Computed values

* BaI8PbSr2 (P2/m): r²SCAN+rVV10 average partial charge on barium by Bader partitioning 1.52 e, average partial charge on strontium by Bader partitioning 1.56 e, average partial charge on lead by Bader partitioning 1.06 e, average partial charge on iodine by Bader partitioning -0.71 e
* AgPSr (P63/mmc), Sr antisite on the Ag site (Sr_Ag): DD-RSH-CAM (1+/0) level relative to the valence band maximum 0.85 eV, (1+/0) level's depth below the conduction band minimum 0.00 eV
* CaAg2NpCl8 (P2/m): HSE06 calculated smallest direct band-gap energy Eg,dir 2.13 eV
* Ba2BiLiSr2Te3(10-16) surface (P63/mmc): r²SCAN+rVV10 surface energy γ 0.7 J m⁻²
* Pd2PtSb (P4/mmm): r²SCAN ρ × λ (worst axis) 15.1 ×10⁻¹⁶ Ω m²
* Na2P2S6 (P21/m): r²SCAN ratio of bulk to shear moduli (K/G) 2.39, compressional wave velocity 3.13 km/s, vt 1.62 km/s, average sound speed v_avg 1.81 km/s, ΘD 187 K, minimum lattice contribution to the thermal conductivity 0.42 W/m-K
* Ca2CuSb2 (Cmc21): r²SCAN+rVV10 bulk elastic modulus 40 GPa
* MoAl4 (R-3m): MACE-MPA-0 (machine-learned potential) bulk elastic modulus 100 GPa
* HfSnTi (P-62m): r²SCAN L* (CIELAB colour) 72, CIELAB a* 11, CIELAB b* (+ yellow, − blue) -1, CIE 1976 a,b chroma 11
* AlMgNpO6 (P-31c): r²SCAN basal-plane hole effective mass 3.8 m0, mh* (∥ c) 1.6 m0
* CrS4V2 (C2/m): revTPSS calculated band gap 0.0 eV
* AsLaORu (P4/nmm): r²SCAN average imaginary part of the interband relative permittivity (800–2500 nm) 4.2